Simulation summary

According to r²SCAN+rVV10, Na₄MgSi₂Te₆ (C2) has an elastic constant (C46) of 3.6 GPa. According to GGA-PBEsol, MgHgTe2 (P-4m2) (+1% biaxial strain in the (001) plane, other dimensions held) has a lowest optical phonon at the zone centre (negative if imaginary) of 31.92 cm⁻¹. At the HSE06 hybrid DFT level, an iodine-for-selenium substitution (I_Se) in gamma-gallium monoselenide (R3m) (3a site at (0, 0, 0.29)) (remark: further charges may be stable) shows a transition level above valence band (+1/-1) of 1.39 eV and a transition level below conduction band (+1/-1) of 0.44 eV. According to r2SCAN meta-GGA, PtAuGe₃ (C2/m) has an energy of formation of -0.1 eV per atom. According to GGA-PBEsol, magnesium dicarbide (P4₂/mnm) ((110) in-plane biaxial strain of +0.75%) (remark: doubtful) has a hole mass (harmonic mean over directions) of 1.422 m_e. According to r2SCAN meta-GGA, La₂Ni₄RhGe₃ (P4̄m2) has a resistivity times mean free path along worst axis of 33.4 ×10⁻¹⁶ Ω m². According to HSE06 hybrid DFT, InGa2N2Sb (P1) has a computed band gap of 0.0 eV. At the DFT-LDA level, Cs₂YbCl₄ (I4/mmm) ((001) in-plane biaxial strain of +1.5%) shows a lowest optical phonon at the zone centre (negative if imaginary) of 36.49 cm⁻¹. According to r²SCAN+rVV10, zinc metaarsenite (P2₁/c) (at T = 300 K) has a frequency below which heat is carried (50%) of 48 cm-1 and a frequency below which heat is carried (90%) of 123 cm-1. According to r²SCAN+U, a (111) slab of nickel orthotitanate (Fd3̄m) (top layer half a plane of Ni, then 4 O, from the bulk band edges) has a surface electron affinity of 1.6 eV. According to r2SCAN meta-GGA, BaAgGa₂Ge (Imm2) has a states at the Fermi level of 0.28 per eV per atom. At the r2SCAN meta-GGA level, CsNaMgO₂ (C2/c) shows a computed least direct gap of 3.96 eV. According to r²SCAN+U, Mn₄O₇F (P2₁) has a mean Bader charge (Mn) of 2.01 e, a mean Bader charge (O) of -1.04 e and a mean Bader charge (F) of -0.74 e. At the r2SCAN meta-GGA level, LaRh₂SbP (P4/nmm) shows a plasma frequency of 3.21 eV, a rms Fermi velocity of 4.24 ×10⁵ m/s, a resistivity times mean free path of 21.7 ×10⁻¹⁶ Ω m², a lowest plasma frequency of 2.02 eV, a highest plasma frequency of 3.67 eV and a resistivity times mean free path along best axis of 17.1 ×10⁻¹⁶ Ω m². At the GGA-PBEsol level, FeCo₄Ni (P6̄) shows a phonon-limited resistivity at 300 K along the best direction of 3.36 μΩ cm, a mean spin polarisation of a current that phonons alone scatter of 92 %, a size of the mean spin polarisation of a current that phonons alone scatter of 92 % and a largest spin polarisation along any direction of a current that phonons alone scatter of 94 %. Measurements on MnO2 (I4/m) find a density of 4.21 g/cm³ (α). Measurements on MnO2 (pyrolusite, P42/mnm) find a bulk modulus of 260 GPa (isothermal). At the r²SCAN+U level, hollandite-type manganese(IV) oxide shows a shear modulus of 51.0 GPa, a Young's modulus of 136 GPa, a Poisson ratio of 0.34, a density of 4.27 g/cm³, a hydrostatic bulk modulus of 136 GPa and a universal anisotropy index of 9.4.